r²SCAN run on MnPt7Ge2Bi2 in I4/mmm finished: states at Fermi level with spin-orbit coupling = 0.50 per eV per atom